## Sr2Ag6In (#164)
r²SCAN results
magnetic moment: 0.00 μB/formula unit

## ScTlPo2 (R-3m)
r²SCAN results
magnetic moment: 0.00 μB per formula unit

## calcite CaCO3 (R-3c)
PBE results
net magnetic moment per formula unit: 0.00 μB

## Zn8Ge3SiO16 (P-4m2)
HSEsol results
total magnetic moment: 0.00 μB/formula unit

## RbCoF3 (#123)
revTPSS results
net magnetic moment: 0.00 μB/formula unit

## TiCo (Pm-3m)
PW91 results
remark: not the ground state; doubtful
net moment: 0.75 μB/formula unit

## CaRuIr (#74)
r²SCAN results
net moment per formula unit: 1.3 μB

## BaMn2O4 (#11)
r2SCAN+U results
magnetic moment: 0.00 μB per formula unit